Computed values

crystal  symmetry  theory  result
Ba3Pd4Au4  No. 217  r2SCAN meta-GGA  field gradient Vzz (Ba) -13.5 ×10²¹ V/m²; field gradient's asymmetry (Ba) 0.00; quadrupole coupling size (Ba) 76.9 MHz; highest NQR line (Ba) 38.4 MHz; field gradient Vzz (Pd) -8.56 ×10²¹ V/m²; field gradient's asymmetry (Pd) 0.00
Sc3Ga2Al  No. 123  r2SCAN meta-GGA  field gradient Vzz (Ga) -0.23 ×10²¹ V/m²; field gradient's asymmetry (Ga) 0.00; quadrupole coupling size (Ga) 0.950 MHz; highest NQR line (Ga) 0.475 MHz; field gradient Vzz (Al) 0.08 ×10²¹ V/m²; field gradient's asymmetry (Al) 0.00
Sc8BiSb5  No. 82  r2SCAN meta-GGA  field gradient Vzz (Bi) 11.6 ×10²¹ V/m²; field gradient's asymmetry (Bi) 0.00; quadrupole coupling size (Bi) 118 MHz; highest NQR line (Bi) 19.7 MHz
Rb3NbF7  No. 8  r2SCAN meta-GGA  field gradient Vzz (Nb) -18.2 ×10²¹ V/m²; field gradient's asymmetry (Nb) 0.12; quadrupole coupling size (Nb) 141 MHz; highest NQR line (Nb) 23.4 MHz